* Hf3O8Ti in #2, point defect V_Ti, at the chemical potential limit most favorable to the defect: r2SCAN with HSE06 band edges (remark: further charges may be stable) charge-state +1 formation energy (EF at the VB maximum) 5.24 eV, charge-state 0 formation energy (EF at the VB maximum) 5.81 eV, charge-state -1 formation energy (EF at the VB maximum) 7.74 eV, charge-state -2 formation energy (EF at the VB maximum) 9.68 eV, charge-state -3 formation energy (EF at the VB maximum) 11.31 eV, charge-state -4 formation energy (EF at the VB maximum) 13.29 eV
* BaFGaO4Sr2 in #140, point defect V_O, at the chemical potential limit most favorable to the defect: r2SCAN with HSE06 band edges (remark: further charges may be stable) charge-state +2 formation energy (EF at the VB maximum) -4.06 eV, charge-state +1 formation energy (EF at the VB maximum) -1.77 eV, charge-state 0 formation energy (EF at the VB maximum) 1.02 eV
* Ag3Al2InSe6 in #82, point defect V_Al, 2d site at (0, 0.5, 0.75), at the chemical potential limit giving the lowest defect formation energy: r2SCAN+rVV10 with HSE06 band edges charge-state +2 formation energy (EF at the VB maximum) 1.86 eV, charge-state 0 formation energy (EF at the VB maximum) 2.09 eV, charge-state -2 formation energy (EF at the VB maximum) 3.87 eV, charge-state -3 formation energy (EF at the VB maximum) 5.28 eV
* delafossite AgScO2 in R-3m, interstitial H, in equilibrium with the phases into which the crystal would decompose: r2SCAN with HSE06 band edges charge-state +1 formation energy (EF at the VB maximum) 0.09 eV, charge-state 0 formation energy (EF at the VB maximum) 2.65 eV, charge-state -1 formation energy (EF at the VB maximum) 4.97 eV
* BaYCuSe3 in Cmcm, Cu vacancy, in the growth that favours it most: r2SCAN+rVV10 with HSE06 band edges charge-state +1 formation energy (EF at the VB maximum) 1.17 eV, charge-state 0 formation energy (EF at the VB maximum) 0.73 eV, charge-state -1 formation energy (EF at the VB maximum) 0.77 eV
* wurtzite-stannite Cu2GeS4Zn in #31, point defect H_i, at the chemical potential limit most favorable to the defect: r2SCAN with HSE06 band edges charge-state +1 formation energy (EF at the VB maximum) 1.03 eV, charge-state 0 formation energy (EF at the VB maximum) 2.47 eV, charge-state -1 formation energy (EF at the VB maximum) 3.19 eV
* GaN, point defect As_Ga, at the chemical potential limit most favorable to the defect: r2SCAN with HSE06 band edges charge-state +2 formation energy (EF at the VB maximum) -0.43 eV
* AgCaSbTe3 in #11, point defect F_Te, Wyckoff site 2e at 0.58, 0.25, 0.34, growth conditions giving the lowest defect formation energy: r2SCAN+rVV10 with HSE06 band edges charge-state +1 formation energy (EF at the VB maximum) 1.05 eV, charge-state 0 formation energy (EF at the VB maximum) 1.82 eV, charge-state -1 formation energy (EF at the VB maximum) 2.18 eV, charge-state -2 formation energy (EF at the VB maximum) 3.36 eV, charge-state -3 formation energy (EF at the VB maximum) 3.39 eV
* N2OZr2 in #1, point defect O_i, at the chemical potential limit most favorable to the defect: r2SCAN with HSE06 band edges (remark: further charges may be stable) charge-state -2 formation energy (EF at the VB maximum) 5.00 eV
* BeO in #136, point defect Cu_i, at the chemical potential limit most favorable to the defect: r2SCAN with HSE06 band edges (remark: further charges may be stable) charge-state +2 formation energy (EF at the VB maximum) -0.98 eV, charge-state +1 formation energy (EF at the VB maximum) 1.77 eV, charge-state 0 formation energy (EF at the VB maximum) 9.15 eV, charge-state -1 formation energy (EF at the VB maximum) 15.58 eV
* cubic BaO3Sn in #221, point defect F_O, at the chemical potential limit most favorable to the defect: r2SCAN with HSE06 band edges (remark: further charges may be stable) charge-state +1 formation energy (EF at the VB maximum) -2.08 eV
* monoclinic NaSbS2 in C2/c, Na on Sb's site, in the growth that favours it most: r2SCAN with HSE06 band edges (remark: further charges may be stable) charge-state 0 formation energy (EF at the VB maximum) 0.71 eV, charge-state -2 formation energy (EF at the VB maximum) 0.96 eV
* BiScTe3 in #160, point defect Zr_Sc, at the chemical potential limit most favorable to the defect: r2SCAN+rVV10 with HSE06 band edges charge-state +1 formation energy (EF at the VB maximum) -0.13 eV, charge-state 0 formation energy (EF at the VB maximum) 0.73 eV, charge-state -3 formation energy (EF at the VB maximum) 4.89 eV
* GeIrSe in #4, point defect P_Se, 2a site, fractional coordinates 0.34, 0.26, 0.94, growth limit where the defect forms most readily: r2SCAN with HSE06 band edges charge-state 0 formation energy (EF at the VB maximum) 1.50 eV, charge-state -1 formation energy (EF at the VB maximum) 1.52 eV
* HoAsO4 in I41/amd, interstitial H, in the growth that favours it most: r2SCAN with HSE06 band edges charge-state +1 formation energy (EF at the VB maximum) -2.18 eV, charge-state 0 formation energy (EF at the VB maximum) 2.13 eV, charge-state -1 formation energy (EF at the VB maximum) 6.04 eV
* AlBiNi2Ti2 in #122, point defect Sn_Bi, at the chemical potential limit most favorable to the defect: r2SCAN with HSE06 band edges charge-state 0 formation energy (EF at the VB maximum) 0.62 eV, charge-state -1 formation energy (EF at the VB maximum) 0.64 eV
* O12Pb4TiZr3 in #6, point defect V_O, 1b (0.11 0.5 0.43), allowed μi giving the lowest defect E_form: r2SCAN with HSE06 band edges (remark: further charges may be stable; The perfect crystal gains by a distortion that a defect or a carrier set off in another calculation, so it is probably unstable at 0 K, and these numbers are for the undistorted form) charge-state +2 formation energy (EF at the VB maximum) -3.52 eV, charge-state 0 formation energy (EF at the VB maximum) 2.51 eV
* K3NbSe4 in #62, point defect As_Se, 4c site at fractional coordinates (0.48, 0.25, 0.08), growth optimized for forming this defect: r2SCAN+rVV10 with HSE06 band edges (remark: further charges may be stable) charge-state 0 formation energy (EF at the VB maximum) 1.11 eV, charge-state -1 formation energy (EF at the VB maximum) 2.60 eV
* Ca5O6Zn in #12, point defect Ni_Zn, at the chemical potential limit most favorable to the defect: r2SCAN with HSE06 band edges charge-state +2 formation energy (EF at the VB maximum) -2.32 eV, charge-state +1 formation energy (EF at the VB maximum) -1.21 eV, charge-state 0 formation energy (EF at the VB maximum) 0.00 eV, charge-state -1 formation energy (EF at the VB maximum) 4.25 eV, charge-state -2 formation energy (EF at the VB maximum) 9.04 eV
* Cu2CdSiSe2S2 in C2, F on S's site, in the growth that favours it most: r2SCAN with HSE06 band edges charge-state +1 formation energy (EF at the VB maximum) 0.55 eV, charge-state 0 formation energy (EF at the VB maximum) 2.37 eV, charge-state -1 formation energy (EF at the VB maximum) 3.72 eV
* cubic As2Mg3 in #206, point defect C_As, 8a site, fractional coordinates 0, 0, 0, growth limit where the defect forms most readily: r2SCAN with HSE06 band edges (remark: further charges may be stable) charge-state +1 formation energy (EF at the VB maximum) 3.27 eV, charge-state 0 formation energy (EF at the VB maximum) 2.33 eV, charge-state -1 formation energy (EF at the VB maximum) 2.57 eV
* Mg2TeS in P3m1, S vacancy, in the growth that favours it most: r2SCAN+rVV10 with HSE06 band edges (remark: further charges may be stable) charge-state +2 formation energy (EF at the VB maximum) -0.95 eV, charge-state +1 formation energy (EF at the VB maximum) 0.25 eV, charge-state 0 formation energy (EF at the VB maximum) 1.28 eV, charge-state -1 formation energy (EF at the VB maximum) 3.81 eV, charge-state -2 formation energy (EF at the VB maximum) 6.83 eV
* litharge (OPb), point defect Pb_i, at the chemical potential limit most favorable to the defect: r2SCAN+rVV10 with HSE06 band edges (remark: further charges may be stable) charge-state +2 formation energy (EF at the VB maximum) 1.39 eV, charge-state +1 formation energy (EF at the VB maximum) 2.74 eV, charge-state 0 formation energy (EF at the VB maximum) 4.08 eV, charge-state -1 formation energy (EF at the VB maximum) 5.81 eV, charge-state -2 formation energy (EF at the VB maximum) 7.68 eV
* tetragonal AgInSe2, point defect Se_In, at the chemical potential limit most favorable to the defect: r2SCAN+rVV10 with HSE06 band edges charge-state +1 formation energy (EF at the VB maximum) 1.24 eV, charge-state 0 formation energy (EF at the VB maximum) 1.63 eV, charge-state -1 formation energy (EF at the VB maximum) 2.34 eV
* 2H-GaSb, point defect V_Sb, at the chemical potential limit most favorable to the defect: r2SCAN+rVV10 with HSE06 band edges charge-state +1 formation energy (EF at the VB maximum) 2.71 eV, charge-state 0 formation energy (EF at the VB maximum) 2.61 eV, charge-state -1 formation energy (EF at the VB maximum) 2.63 eV, charge-state -2 formation energy (EF at the VB maximum) 2.72 eV, charge-state -3 formation energy (EF at the VB maximum) 2.92 eV
* S4SeZn5 in #119, point defect F_S, 4f site at (0, 0.5, 0.05), at the chemical potential limit giving the lowest defect formation energy: r2SCAN with HSE06 band edges charge-state +1 formation energy (EF at the VB maximum) -0.49 eV, charge-state -1 formation energy (EF at the VB maximum) 4.13 eV
* LiTaO3 in Pnma, interstitial Li, in the growth that favours it most: r2SCAN with HSE06 band edges charge-state +1 formation energy (EF at the VB maximum) -2.66 eV, charge-state 0 formation energy (EF at the VB maximum) 1.57 eV
* AsCd2P3Sn2 in #5, point defect V_As, at the chemical potential limit most favorable to the defect: r2SCAN+rVV10 with HSE06 band edges (remark: further charges may be stable) charge-state 0 formation energy (EF at the VB maximum) 1.37 eV, charge-state -1 formation energy (EF at the VB maximum) 1.97 eV
* Al2Ca5P6 in #55, point defect C_P, 4g site at (0.16, 0.81, 0), under growth conditions most favorable to the defect: r2SCAN with HSE06 band edges (remark: further charges may be stable) charge-state -1 formation energy (EF at the VB maximum) 3.46 eV
* LaTe3Y in #63, point defect Te_i, at the chemical potential limit most favorable to the defect: r2SCAN+rVV10 with HSE06 band edges (remark: further charges may be stable) charge-state 0 formation energy (EF at the VB maximum) 2.04 eV, charge-state -2 formation energy (EF at the VB maximum) 3.38 eV
* BaS3Sn in #62, point defect K_Ba, at the chemical potential limit most favorable to the defect: r2SCAN+rVV10 with HSE06 band edges (remark: further charges may be stable) charge-state +2 formation energy (EF at the VB maximum) 0.76 eV, charge-state +1 formation energy (EF at the VB maximum) 0.68 eV, charge-state -1 formation energy (EF at the VB maximum) 1.23 eV
* AgFO3S in #4, point defect V_Ag, 2a site, fractional coordinates 0.21, 0, 0.19, growth limit where the defect forms most readily: r2SCAN with HSE06 band edges (remark: further charges may be stable; Its formation energy is below zero at every Fermi level, so either the crystal takes up this defect in bulk, or a competing phase that would limit it isn't listed) charge-state 0 formation energy (EF at the VB maximum) -0.41 eV, charge-state -1 formation energy (EF at the VB maximum) 1.33 eV